DFT results

Within r2SCAN, Y5Si2Bi (I4/mcm) is found to have a mean atoms-in-molecules (AIM) basin volume for Y of 19.3 Å^3, a mean atoms-in-molecules (AIM) basin volume for Si of 32.9 Å^3 and a mean atoms-in-molecules (AIM) basin volume for Bi of 45.5 Å^3.
Cd2InSbO6 (R3) (uniaxially strained by +2.25% along [0001]) was studied in HSE06, where its atomic volume equals 12.7 Å³ per atom.
MoCo3Ni3 (Pmmn) was studied in r2SCAN (remark: the magnetic order is undecided), where its magnetization M equals 0.80 μB/atom.
perovskite CaSnO3 was studied in Boltzmann equation in r²SCAN, where its off-diagonal share of the lattice thermal conductivity at 300 K from r2SCAN Boltzmann transport equals 7.86 %, its ratio of maximum to minimum directional lattice thermal conductivity at 300 K from the Boltzmann transport equation with the r2SCAN functional equals 1.07, its r2SCAN phonon thermal conductivity κph in the direction of poorest heat conduction at 300 K equals 6.58 W/(m K), its mean relative spectral width of the phonon modes at 300 K from Boltzmann transport theory at the r²SCAN level equals 1.96 % and its average κL at 300 K (BTE, r2SCAN) equals 6.86 W/(m K). In experiments on it, the thermal conductivity is 0.0327 W/(cm K) (ceramic, 318.7 K, sample density 5.08 g/cm3, water absorption 0.57%, longitudinal heat flow).
YZnIn2 (P4/mmm) was studied in r2SCAN, where its atomic volume equals 22.4 Å³ per atom.
Within r2SCAN, BaUSi2O8 (Cmcm) is found to have an energy separation between the two highest valence bands of 0.00 eV.
I-42d ZnSnAs2(100) on F-43m GaAs(100), fit 2 was studied in r²SCAN+rVV10 with HSE06 band edges (remark: not checked against measurements), where its valence band offset (ZnSnAs2 relative to GaAs) equals 0.08 eV and its conduction band offset (ZnSnAs2 relative to GaAs) equals -0.58 eV.
Within r²SCAN+U+rVV10, MgMn2Br6 (C2/m) is found to have a bandgap pressure coefficient αP of -72.1 meV/GPa, a theoretical V(dE_g/dV) of 1.39 eV, a theoretical volume deformation potential of the minimum direct band gap of 1.29 eV, a normalized volume derivative of the magnetic moment, (V/M)(dM/dV) of 0.01 and a bulk modulus −V(∂P/∂V) of 19.2 GPa.
LaRu2Ge2 (I4/mmm) (on the lattice of LaCo2Ge2) was studied in r2SCAN (remark: without LO-TO splitting), where its maximum zone-center phonon frequency (no LO-TO splitting) equals 309 cm-1.
Within r2SCAN, Mg4CuIn (C2/c) is found to have a magnetization M of 0.00 μB/atom.
Within HSE06 on a learned potential's paths, diffusion of interstitial Ca in Ba2CaWN4 (Fddd) (ion charge: 2, path: the easiest) is found to have a migration energy of 0.76 eV.
chalcopyrite ZnSnN2(112) surface was studied in r2SCAN (remark: may be polar), where its E_surf equals 1.99 J m-2.
Within r²SCAN+rVV10, C13H15O4P (P21) is found to have a formation energy relative to the convex hull of 132 meV/atom, a crystal binding energy relative to isolated atoms of 4.93 eV atom⁻¹ and a crystal density of 1.49 g cm⁻³.
Within r2SCAN, a self-trapped electron in SrB2O4 (Pbcn) is found to have a stabilisation energy of the self-trapped state of 0.53 eV, a level position below the CBM of 2.87 eV, a structural distortion energy ΔE_dist of 2.34 eV and a migration barrier of 0.53 eV.
Within r²SCAN+rVV10, C16H10Br2F4N2 (P-1) is found to have an electron effective mass mn* (density of states) of 6.6 mₑ, an effective density of states for electrons at T = 300 K of 4.2e+20 cm⁻³, a splitting between the lowest and second-lowest conduction bands of 0.01 eV, a mh* of 2.4 mₑ, a DOS effective mass m*_DOS (holes) of 4.3 mₑ and a Nv at 300 K of 2.3e+20 cm⁻³.
MnCu3 (Pm-3m) was studied in r2SCAN, where its normalized volume derivative of the magnetic moment, (V/M)(dM/dV) equals 0.35 and its bulk modulus −V(∂P/∂V) equals 136 GPa.